Computed values

When SrCo5P3 (Cmcm) is calculated with DFT (r2SCAN), the net moment m per formula unit is 0.00 μ_B. We ran DFT (LDA) on CrNiF6 (No. 148) and found that its net moment m per formula unit is 0.00 μ_B. We ran DFT (PBEsol) on Ruddlesden–Popper Sr3V2O7 and found that its net moment m per formula unit is 0.12 μ_B. We ran PBE+U on Cd3VRhO6 (P-1) (remark: another spin order may be lower) and found that its net moment m per formula unit is 2.00 μ_B. We ran r2SCAN+rVV10 on CsGdZnSe3 (Cmcm) and found that its net moment m per formula unit is 0.00 μ_B. We ran r2SCANh on NaCa2Ta3O10 (No. 119) and found that its net moment m per formula unit is 0.00 μ_B. When InRuO3 (No. 159) is calculated with r2SCAN+rVV10, the net moment m per formula unit is 0.00 μ_B. We ran PBEsol+SOC on TiIrCoPt (No. 216) (remark: another spin order may be lower) and found that its net moment m per formula unit is 1.34 μ_B. When LiAlHf2N4 (No. 7) is calculated with DFT (r2SCAN), the net moment m per formula unit is 0.00 μ_B. We ran MS2 on CrMoAl8 (No. 12) (remark: another spin order may be lower) and found that its net moment m per formula unit is 0.95 μ_B. We ran r2SCAN+rVV10 on LiBF4 (R-3) and found that its net moment m per formula unit is 0.00 μ_B. When TaReS2Se2 (No. 187) is calculated with DFT (LDA), the net moment m per formula unit is 0.01 μ_B. When MgV2O4 (No. 40) is calculated with r2SCAN+U, the net moment m per formula unit is 0.00 μ_B. When Ti5H (No. 65) is calculated with DFT (r2SCAN), the net moment m per formula unit is 0.00 μ_B. When CoSeCl (No. 12) is calculated with r2SCAN+rVV10, the net moment m per formula unit is 0.00 μ_B. When Ta3RhB4 (Pmmm) is calculated with DFT (PBE), the net moment m per formula unit is 0.00 μ_B. When ZrTaIr2 (No. 63) is calculated with DFT (PBE), the net moment m per formula unit is 0.00 μ_B. When TaCO4 (No. 65) is calculated with r2SCAN+rVV10, the net moment m per formula unit is 0.00 μ_B. We ran DFT (r2SCAN) on Sr2ZrRuO6 (No. 225) and found that its net moment m per formula unit is 2.0 μ_B. When HgZn2Se3 (Imm2) is calculated with DFT (r2SCAN), the net moment m per formula unit is 0.00 μ_B. We ran DFT (PBEsol) on V4SbSe8 (No. 216) (remark: another spin order may be lower) and found that its net moment m per formula unit is 3.60 μ_B. We ran DFT (r2SCAN) on Cu4Zn3Al (No. 229) and found that its net moment m per formula unit is 0.00 μ_B. We ran DFT (r2SCAN) on Sr5Ta2V2O15 (No. 164) and found that its net moment m per formula unit is 0.00 μ_B. We ran LDA (VWN) on NdRhSi3 (No. 107) (remark: other calculations of this phase find no net moment) and found that its net moment m per formula unit is 3.30 μ_B. We ran DFT (r2SCAN) on MoAlP (No. 107) and found that its net moment m per formula unit is 0.00 μ_B. When Y3Co4B4N3 (I4/mmm) is calculated with DFT (r2SCAN), the net moment m per formula unit is 0.00 μ_B. We ran DFT (r2SCAN) on Ru3Os9B14H2 (No. 156) and found that its net moment m per formula unit is 0.00 μ_B. We ran LDA+U on manganese fluorotitanate (MnTiF6) (No. 225) (remark: other calculations of this phase find no net moment) and found that its net moment m per formula unit is 5.00 μ_B. When IrTl2SbO8 (Cmmm) is calculated with AM05 (remark: another spin order may be lower), the net moment m per formula unit is 1.27 μ_B. When EuBrCl (No. 62) is calculated with r2SCAN+rVV10, the net moment m per formula unit is 7.00 μ_B. When MgMnSe2 (No. 115) is calculated with CAM-B3LYP (remark: other calculations of this phase find no net moment), the net moment m per formula unit is 5.0 μ_B. We ran r2SCAN+rVV10 on CaMgC (No. 62) and found that its net moment m per formula unit is 0.00 μ_B.